Computed values

Sr₃TeS₂ (space group P-3m1), at 300 K by r²SCAN+rVV10 => median mean free path Λ of thermal energy carriers 26 nm, median group velocity vg of the heat carriers 2.1 km s⁻¹, median heat-carrier lifetime 12 ps
Zn₂AlO₂N (space group Cmc2₁), at 600 K by r2SCAN meta-GGA => median mean free path Λ of thermal energy carriers 93 nm, median group velocity vg of the heat carriers 3.3 km s⁻¹, median heat-carrier lifetime 22 ps
Ca₂YSbO₆ (space group Pc), at 300 K by r2SCAN meta-GGA => median mean free path Λ of thermal energy carriers 2.4 nm, median group velocity vg of the heat carriers 2.7 km s⁻¹, median heat-carrier lifetime 1.0 ps
NaLiSiF6 (space group P312), at 300 K by r2SCAN meta-GGA => median mean free path Λ of thermal energy carriers 9.6 nm, median group velocity vg of the heat carriers 2.5 km s⁻¹, median heat-carrier lifetime 4.4 ps
Bi₅CuS₈ (space group C2), at 300 K by r2SCAN meta-GGA => median mean free path Λ of thermal energy carriers 23 nm, median group velocity vg of the heat carriers 1.6 km s⁻¹, median heat-carrier lifetime 15 ps
Ca₃La₃(BO₃)₅ (space group P6₃mc), at 600 K by r2SCAN meta-GGA => median mean free path Λ of thermal energy carriers 7.5 nm, median group velocity vg of the heat carriers 2.9 km s⁻¹, median heat-carrier lifetime 2.5 ps
Al(SO4)F (space group C2/c), at 300 K by r2SCAN meta-GGA => median mean free path Λ of thermal energy carriers 11 nm, median group velocity vg of the heat carriers 3.7 km s⁻¹, median heat-carrier lifetime 3.5 ps
half-Heusler ScNiBi (space group F-43m), at 600 K by r2SCAN meta-GGA => median mean free path Λ of thermal energy carriers 32 nm, median group velocity vg of the heat carriers 2.3 km s⁻¹, median heat-carrier lifetime 13 ps
Tl₂ZrS₃ (space group P2₁/m), at 300 K by r²SCAN+rVV10 => median mean free path Λ of thermal energy carriers 6.0 nm, median group velocity vg of the heat carriers 1.5 km s⁻¹, median heat-carrier lifetime 9.0 ps
NiCr₂GeO₆ (space group R3), at 600 K by r²SCAN+U => median mean free path Λ of thermal energy carriers 40 nm, median group velocity vg of the heat carriers 4.3 km s⁻¹, median heat-carrier lifetime 7.8 ps
α-VO(TeO₃), at 300 K by r²SCAN+U => median mean free path Λ of thermal energy carriers 65 nm, median group velocity vg of the heat carriers 2.7 km s⁻¹, median heat-carrier lifetime 21 ps
delta-Y2S3 (space group P21/m), at 600 K by r2SCAN meta-GGA => median mean free path Λ of thermal energy carriers 20 nm, median group velocity vg of the heat carriers 2.7 km s⁻¹, median heat-carrier lifetime 6.5 ps
MgZn₃S₄ (space group Pm), at 300 K by r2SCAN meta-GGA => median mean free path Λ of thermal energy carriers 250 nm, median group velocity vg of the heat carriers 2.6 km s⁻¹, median heat-carrier lifetime 88 ps
Be₄TeO₇ (space group F-43m), at 300 K by r2SCAN meta-GGA => median mean free path Λ of thermal energy carriers 160 nm, median group velocity vg of the heat carriers 4.7 km s⁻¹, median heat-carrier lifetime 27 ps
InBr₃ (indium(III) bromide) (space group C2/m), at 300 K by r²SCAN+rVV10 => median mean free path Λ of thermal energy carriers 19 nm, median group velocity vg of the heat carriers 1.4 km s⁻¹, median heat-carrier lifetime 12 ps
CaAs₂O₆ (space group P-31m), at 600 K by r2SCAN meta-GGA => median mean free path Λ of thermal energy carriers 14 nm, median group velocity vg of the heat carriers 3.7 km s⁻¹, median heat-carrier lifetime 4.0 ps
Fe₃OF₅ (space group C2/m), at 300 K by r²SCAN+U => median mean free path Λ of thermal energy carriers 19 nm, median group velocity vg of the heat carriers 2.9 km s⁻¹, median heat-carrier lifetime 5.9 ps
Cu₂ZnSiSe₄ (copper zinc silicon selenide) (space group Pmn2₁), at 300 K by r2SCAN meta-GGA => median mean free path Λ of thermal energy carriers 160 nm, median group velocity vg of the heat carriers 2.2 km s⁻¹, median heat-carrier lifetime 57 ps
La2MnZrS6 (space group P21/c), at 600 K by r2SCAN meta-GGA => median mean free path Λ of thermal energy carriers 9.6 nm, median group velocity vg of the heat carriers 2.3 km s⁻¹, median heat-carrier lifetime 3.5 ps
BaSrV4N8 (space group P-31m), at 300 K by r2SCAN meta-GGA => median mean free path Λ of thermal energy carriers 36 nm, median group velocity vg of the heat carriers 2.9 km s⁻¹, median heat-carrier lifetime 13 ps
La2SiO4Te (space group Pbcm), at 300 K by r2SCAN meta-GGA => median mean free path Λ of thermal energy carriers 14 nm, median group velocity vg of the heat carriers 2.0 km s⁻¹, median heat-carrier lifetime 7.4 ps
La₂CuP₂O (space group C2/m), at 300 K by r2SCAN meta-GGA => median mean free path Λ of thermal energy carriers 39 nm, median group velocity vg of the heat carriers 2.6 km s⁻¹, median heat-carrier lifetime 13 ps
NaZnHP₂O₇ (space group P-1), at 300 K by r2SCAN meta-GGA => median mean free path Λ of thermal energy carriers 11 nm, median group velocity vg of the heat carriers 2.9 km s⁻¹, median heat-carrier lifetime 3.5 ps
Ti₄GeSi₃ (space group P2₁/m), at 600 K by r2SCAN meta-GGA => median mean free path Λ of thermal energy carriers 32 nm, median group velocity vg of the heat carriers 4.0 km s⁻¹, median heat-carrier lifetime 6.8 ps